CaGeO3 in I41/a
functional: DFT-r2SCAN
net moment per formula unit: 0.00 μB

InScNaKO4 in R3m
functional: DFT-r2SCAN
total magnetic moment per formula unit: 0.00 μB

Gd2WO6 in P212121
functional: r²SCAN+U
magnetic moment: 0.00 μB/formula unit

Hf3Co3Ge2Si in P-62m
functional: DFT-PBEsol
remark: doubtful
magnetic moment: 0.43 μB/formula unit

barium bismuth oxide (BaBiO3) in R3
functional: DFT-r2SCAN
magnetic moment: 0.00 μB/formula unit

yttrium gallium phosphide (Y2GaP) in Cmcm
functional: DFT-r2SCAN
total spin moment: 0.00 μB per formula unit

GaTe2Se4Cl3 in Cm
functional: rev-vdW-DF2
total spin moment: 0.00 μB/formula unit

alpha-GdB3O6
functional: DFT-r2SCAN
remark: the magnetic order is undecided
magnetic moment: 7.0 μB/formula unit

Ca-Pt-Al compound Ca2PtAl in Amm2
functional: DFT-r2SCAN
total magnetic moment: 0.00 μB per formula unit

ZrTi3Pb2O4 in Amm2
functional: r²SCAN+rVV10
remark: another spin order may be lower
net magnetic moment: 2.57 μB/formula unit

La5Sb4S in I4/m
functional: r²SCAN+rVV10
net moment m per formula unit: 0.00 μ_B

iron niobium oxide (FeNbO4) in Pnc2
functional: BLYP+U
remark: not the ground state
total magnetic moment: 5.00 μB/formula unit